DFT results

As substituting for Ti in TiAu2 in I4/mmm (1 in 9) was studied in MACE-MPA-0 (machine-learned potential), where its substitution energy E_sub equals 2.27 eV.
Within PET-OMat-S+D3(BJ) (machine-learned potential), an Ir dopant on a W site (Ir_{W}) in 2H-WSe2 (1 in every 8 substituted) is found to have a substitution energy E_sub of 2.48 eV.
Within r2SCAN meta-GGA, a Te dopant on a Ge site (Te_{Ge}) in post-perovskite MgGeO3 (1 in every 6 substituted) is found to have a substitution energy E_sub of 4.60 eV.
A Sn dopant on a Hf site (Sn_{Hf}) (site 5 of 5) in Hf5Se7Te3 in #156 (1 in every 15 substituted) was studied in GGA-PBEsol (remark: doubtful: it includes the strain energy of another functional's geometry), where its substitution energy E_sub equals 3.05 eV.
Within OFR2, a Cu dopant on an Au site (Cu_{Au}) in Co2AuS4 in #141 (1 in every 4 substituted) (remark: doubtful: it includes the strain energy of another functional's geometry) is found to have a substitution energy E_sub of -0.77 eV.
Within HSE06 hybrid DFT, a Cu dopant on a Nb site (Cu_{Nb}) in fergusonite YNbO4 (1 in every 4 substituted) is found to have a substitution energy E_sub of 13.79 eV.
A Mn dopant on a Fe site (Mn_{Fe}) in FeRh3Al2 in #123 (1 in every 4 substituted) was studied in r2SCAN meta-GGA, where its substitution energy E_sub equals -0.73 eV.
Within GGA-PBEsol, C substituting for B in NbPtB in Cmcm (1 in 10) is found to have a substitution energy E_sub of 1.64 eV.
Within GGA-PBEsol, an Al dopant on a Nb site (Al_{Nb}) (6-fold site) in Nb3B2 in #127 (1 in every 18 substituted) is found to have a substitution energy E_sub of 2.35 eV.
Al substituting for Si in YAu2Si2 in I4/mmm (1 in 10) was studied in DFT-LDA (remark: doubtful: it includes the strain energy of another functional's geometry), where its substitution energy E_sub equals -0.21 eV.
Within GGA-PBEsol, a Pd dopant on a Sb site (Pd_{Sb}) in SnSb2Te4 in #166 (1 in every 8 substituted) (remark: doubtful: it includes the strain energy of another functional's geometry) is found to have a substitution energy E_sub of 0.42 eV.
Within r2SCAN meta-GGA, a Na dopant on a Ca site (Na_{Ca}) in CaPtAl in #129 (1 in every 8 substituted) is found to have a substitution energy E_sub of 1.08 eV.